Calculated properties

HSE06 hybrid DFT predicts that barium strontium uranium oxide (Ba$_{2}$SrUO$_{6}$) (R-3, #148) (wavelength: 193) has a refractive index at 193 nm on HSE06's bands of 2.20 and a birefringence at 193 nm on HSE06's bands of 0.037.